First-principles data

crystal; space group; system; method; remark; surface energy per unit area [J m-2]
FeY(001) surface; I41/amd, no. 141; -; r²SCAN; -; 0.89
Nb4WSi3; I4/mcm; (411) surface; r²SCAN; -; 2.51
Ag47S24I(001) surface; P2/m, no. 10; -; r²SCAN; -; 0.34
Mg6Cu16Si7; Fm-3m; (311) surface; r²SCAN; -; 1.38
Cd4OS3; Pmn21; (120) surface; r²SCAN; -; 0.47
Rh2YAs2(100) surface; P4/nmm, no. 129; thickness t = 6.2 Å; AM05; doubtful: it includes the strain energy of another functional's geometry; 1.26
ErLiO2(103) surface; I41/amd, no. 141; Er termination above O; r²SCAN; -; 1.17
MnTe2(100) surface; Pnnm, no. 58; Te termination above Mn; r²SCAN; -; 0.46
Mo3Ta4(11-20) surface; R3m, no. 160; thickness t = 11.3 Å; EAM (force field); -; 2.14
beta-Mn-type Al2Mo3C(310) surface; -; -; r²SCAN; -; 2.38
RhNi2Ba2(0001) surface; R-3m, no. 166; without spin polarization; r²SCAN; -; 0.27
Tl3OCl(30-31) surface; P63/mmc, no. 194; -; r2SCAN+rVV10; -; 0.30
Al8SrK7O15N(011) surface; P-1, no. 2; -; r²SCAN; -; 1.15
Be2GaPN4; Pc; (230) surface; r²SCAN; may be polar; 1.87
Ca8Y; I4/mmm; (110) surface; r²SCAN; -; 0.47
Y6BaSi3B6O24F2(11-21) surface; P3m1, no. 156; -; r²SCAN; may be polar; 1.49
PdNa2Se2(100) surface; Cmc21, no. 36; thickness t = 7.4 Å; SCAN+rVV10; doubtful: it includes the strain energy of another functional's geometry; 1.02
Al2C3N6(01-12) surface; R-3c, no. 167; N termination above C; r²SCAN; -; 0.54
LaBaO(102) surface; P4/nmm, no. 129; -; r2SCAN+rVV10; -; 0.52
UCrO4(001) surface; Pbcn, no. 60; -; r²SCAN; -; 1.39
CdCuAgSiS4(110) surface; I-4, no. 82; -; r²SCAN; -; 0.57
CdMgSe2(001) surface; P-4m2, no. 115; a half layer of Cd termination above Se; r2SCAN+rVV10; -; 0.63
Pt2Fe3(101) surface; I4/mmm, no. 139; thickness t = 7.9 Å; PBEsol; -; 2.39
Zr4HfO(100) surface; C2/c, no. 15; -; r²SCAN; -; 1.90